DFT results

- PuScRbBr₆ (P-31c): r²SCAN+rVV10 net spin moment 0.7 μB per atom
- CuKRb₂Cs₂As₂ (R-3m): MACE-MPA-0 (machine-learned potential) formation energy -0.3 eV/atom
- PtCs₂Cl₂Br₂ (Pmm2), (001) in-plane biaxial strain of -3%: PET-OMAD-S (machine-learned potential) E_strain 5.175 meV atom⁻¹, average in-plane normal stress (+ tensile, − compressive) -0.761 GPa
- Al₈Pt₄NaK (P3m1): r²SCAN density 5.86 g/cc, atomisation energy per atom 4.60 eV/atom, electronic DOS g(E_F) 0.351 per eV per atom
- CdSrBaP₂ (Cmc2₁), in the BaSrZnP₂ lattice: PBE0 calculated direct band gap 2.295 eV
- Co3Rh2Pt2 (C2/m): r²SCAN elastic modulus c11 363 GPa, elastic modulus c12 175 GPa, elastic modulus c13 119 GPa, elastic modulus c22 281 GPa, elastic modulus c23 223 GPa, elastic modulus c33 337 GPa
- Sn₄Pt₃ (R-3m): r²SCAN electron-phonon coupling strength 0.44, partial λ of the lowest three phonon branches relative to λ_tot 41 %, superconducting critical temperature T_c 0.28 K, T_c (anisotropic) 0.33 K, superconducting transition temperature from the McMillan formula 0.34 K, critical temperature T_c estimated with the Allen–Dynes equation 0.34 K
- α-Si₃N₄, Sc_Si defect, crystallographic site 6c, frac. coords. [0.08, 0.51, 0]: r²SCAN with HSE06 band edges (remark: further charges may be stable) transition level ε(−/+) measured from the VBM 0.89 eV, transition level ε(−/+) measured down from the CBM 5.24 eV
- Mn2(CO3)3 (P-1): r²SCAN+U elastic modulus c45 0.2 GPa, elastic modulus c46 0.5 GPa, elastic modulus c56 2.3 GPa
- Rh₂NiBa₂ (Immm): r²SCAN barium 5p occupation number per atom 5.9, normalized first moment of the occupied Ba 5p projected density of states about E_F -13.63 eV, nickel 3d occupation number per atom 8.9, normalized first moment of the occupied Ni 3d projected density of states about E_F -1.34 eV, rhodium 4d occupation number per atom 8.7, normalized first moment of the occupied Rh 4d projected density of states about E_F -2.07 eV
- Nb₂FeCa₃O₉ (P-3m1), at 12 gigapascals: DFT-LDA net spin moment 0.0 μB per atom
- Ru₂NpSi₂ (I4/mmm): GGA-PBEsol net spin moment 0.7 μB per atom
- SnMg₂S₄ (Pnma), n-type conduction: HSE06 + spin-orbit coupling absolute Seebeck coefficient S(T = 300 K) at doping level N = 1e+18 cm⁻³ -470 μV/K, absolute Seebeck coefficient S(T = 300 K) at doping level N = 1e+19 cm⁻³ -292 μV/K, absolute Seebeck coefficient S(T = 300 K) at doping level N = 1e+20 cm⁻³ -161 μV/K, absolute Seebeck coefficient S(T = 300 K) at doping level N = 1e+21 cm⁻³ -40 μV/K
- CuTlF₂ (P2₁/m): r²SCAN+rVV10 formation energy -1.5 eV/atom
- PtSrO₃ (Cmcm), T/K = 300: r²SCAN frequency ω at which the normalized cumulative κ_L of 100 nm grains reaches 50% 126 1/cm, frequency ω at which the normalized cumulative κ_L of 100 nm grains reaches 90% 358 1/cm
- Al₂SrTe₄ (I422), (001) in-plane biaxial strain of -2.25%: r²SCAN strain component in the direction normal to (001) 0.945 %
- Au₅Cu₂ (C2/c): r²SCAN density of states at the Fermi energy 0.29 per eV per atom
- BeRb₂Cs₂AsP (R3m): r²SCAN+D3(BJ)-ATM calculated direct band gap 1.434 eV
- MnNa₆S₄ (P6₃mc): r²SCAN mean Bader charge on sodium atoms 0.84 e, mean Bader charge on manganese atoms 1.10 e, mean Bader charge on sulfur atoms -1.54 e
- BeAgKF₅ (C2/c): HSE calculated band gap 3.0 eV
- La₂BaTe₃ (P-3m1): r²SCAN+rVV10 energy width ΔE of the hyperbolic window 0.19 eV, mean imaginary part of the interband dielectric function from 800 to 2500 nm 11
- PdKPS₄ (P4₂/mnm): r²SCAN+rVV10 shifted to the HSE06 gap refractive index for 589 nm light polarised normal to the c axis 2.29, refractive index for 589 nm light polarised parallel to the c-axis 2.03
- UNa₂Br₆ (P-31m): r²SCAN+rVV10 formation energy -1.7 eV/atom
- AlMgLa₃Te₇ (P6₃): r²SCAN+rVV10 distance to the convex hull 0.0 meV atom⁻¹, atomisation energy per atom 4.46 eV/atom, density 5.91 g/cc, spin-orbit-corrected formation energy per atom -1.466 eV/atom